Q: What does r2SCAN meta-GGA give for niobium (Nb) (space group Im-3m)?
A: The cell volume (2 atoms) is 36.59 Å³ and the volume per atom is 18.30 Å³.

Task: estimate the GGA-PBEsol result for IrCu<sub>2</sub>Al (space group P2/m).
Answer: cell volume 50.75 Å³, number of atoms in the cell 4 and volume per atom 12.69 Å³